DFT results

With r2SCAN, we obtain for tetragonal Sr10Cu5W4MoO30 in I4/m an effective mass of electrons of 1.50 mₑ.

With PBEsol, we obtain for YSc2In3Se6 in C2/m a minimum optical phonon frequency ω_min at the Γ point (imaginary modes negative) of 36.67 cm⁻¹.

Calculations on Ni replacing Mg (Ni_{Mg}) in olivine-type Mg2SiS4 (Wyckoff site 4a, x = 0, y = 0, z = 0) with r2SCAN with HSE06 band edges yield a zero-phonon transition energy for hole capture by the q = -1 defect of 3.24 eV, a reorganization energy for hole capture by the q = -1 defect of 0.35 eV, an average phonon energy ⟨ħω⟩ for hole trapping at a defect of charge -1 of 46 meV, a lower bound to the Huang-Rhys S factor for hole capture at a centre in charge state -1 of 7.6, a crossing-point barrier for nonradiative multiphonon hole capture by the center in charge state -1 of 6.08 eV and a peak emission energy E_em for hole capture at charge -1 (if radiative) of 2.90 eV.

With r2SCAN with HSE06 band edges, we obtain for Li replacing Ca (Li_{Ca}) in rhombohedral CaBi2HfO6 in R3 (in the growth environment that most promotes this defect) (remark: further charges may be stable) a ΔE_f(q = +2) with the Fermi energy at the VBM of -0.95 eV, a ΔE_f(q = +1) with the Fermi energy at the VBM of -0.14 eV and a ΔE_f(q = -1) with the Fermi energy at the VBM of 1.92 eV.